Calculated properties

At the GGA-PBEsol level, PbWF6 [R-3] shows an incompressibility of 6 GPa.